According to r²SCAN+rVV10 and r²SCAN, P-phase Cu2MoS4 has a largest longitudinal e of 0.06 C/m², a largest longitudinal d of 2.1 pC/N, a largest shear d of 3.7 pC/N, a size of hydrostatic d of 0.0 pC/N, a largest longitudinal g of 36.0 mV m/N and a largest thickness coupling k2 of 0.1 %.